Simulation summary

Q: What does r2SCAN give for ErPdZn (space group #189)?
A: The energy above hull is 14 meV/atom, the states at Fermi level is 0.67 per eV per atom, the unenhanced Sommerfeld coefficient is 4.71 mJ/(mol K²) and the density is 9.93 g/cm³.

Q: What does r2SCAN give for YAg4Ga2 (space group #65)?
A: The energy above hull is 65 meV/atom, the cohesive energy is 3.31 eV/atom, the states at Fermi level is 0.47 per eV per atom, the unenhanced Sommerfeld coefficient is 7.77 mJ/(mol K²) and the density is 8.27 g/cm³.

Task: estimate the r2SCAN+rVV10 result for AgTe (space group #12).
Answer: energy above hull 107 meV/atom, cohesive energy 2.79 eV/atom, states at Fermi level 0.32 per eV per atom, unenhanced Sommerfeld coefficient 1.48 mJ/(mol K²), density 7.71 g/cm³ and formation energy with spin-orbit coupling 0.049 eV/atom
Measurements on AgTe (empressite, Pnma) find a density of 7.51 g/cm³ (298 K).

Q: What does r2SCAN give for RuRhPt (space group #44)?
A: The energy above hull is 29 meV/atom, the cohesive energy is 5.82 eV/atom, the states at Fermi level is 1.06 per eV per atom, the unenhanced Sommerfeld coefficient is 7.53 mJ/(mol K²), the density is 15.64 g/cm³ and the formation energy with spin-orbit coupling is -0.012 eV/atom.